formula & theory & remark & result \\
\hline
a-Si$_{15}$Sb$_{13}$Te$_{28.8}$Se$_{43.2}$ & a learned potential & - & mass density 4.486 g/cm^3; number density 29.722 atoms/nm³ \\
a-Ge$_{36}$Se$_{42}$S$_{22}$ & r2SCAN+rVV10 & a learned potential made the glass & mass density 3.788 g/cm^3; E-modulus 17.895 GPa; average coordination number 2.713; bond length averaged over all bonds 2.337 Å; formation energy relative to the pure elements -0.228 eV atom⁻¹ \\